C26H32CaN2O14P2 (space group P-1) by r²SCAN+rVV10 => calculated direct band gap 2.82 eV